DFT results

* Li2CaPbCl6 (space group R3): r2SCAN volume of the unit cell (hexagonal axes) 724.2 Å³, number of atoms in the cell 30
* CoSnZn (space group Amm2): PBEsol unit cell volume 196.5 Å³, number of formula units Z 4
* HfMn₂W (space group P4/mmm): r2SCAN unit cell volume (4 atoms) 57.04 Å³, volume per atom 14.26 Å³
* yttrium sulfofluoride (space group P2₁3): r2SCAN unit cell volume (12 atoms) 226.6 Å³
* wurtsalt N₂ZnZr: r2SCAN cell volume V (4 atoms) 49.12 Å³
* O₆PbSrTi₂ (space group P4/mmm): r2SCAN unit cell volume (Z = 1) 120.6 Å³
* lithium caesium sulphate (space group F-43m): r2SCAN cell volume V (28 atoms) 472.4 Å³
* AgCu₂S₄Sb (space group I-42m): r2SCAN volume of the unit cell 333.3 Å³, number of formula units Z 2
* LiPdSbY (space group F-43m): r2SCAN volume of the unit cell (Z = 4) 307.2 Å³
* BaCoN (space group Pnma): r2SCAN unit cell volume (60 atoms) 1242 Å³, volume per atom 20.70 Å³
* bismuth orthoniobate (space group C2/c): r2SCAN unit-cell volume (Z = 4) 316.6 Å³
* C₅MgSc₈ (space group C2/m): r2SCAN volume of the conventional unit cell 475.7 Å³, number of formula units Z 2
* half-Heusler TiNiGe (space group F-43m): MS-PBEl volume of the unit cell 177.8 Å³, number of formula units Z 4
* Ba₅Se₈Y₃ (space group R-3m): r2SCAN unit cell volume (hexagonal axes) 1479 Å³, number of formula units Z 3
* AgCo₂Cu₂Ni (space group Amm2): PBEsol volume of the conventional unit cell 142.1 Å³, number of formula units Z 2, volume per atom 11.84 Å³
* CuMnSc₄Se₈ (space group R3m): r2SCAN unit-cell volume (hexagonal axes, Z = 3) 1002 Å³, volume per atom 23.85 Å³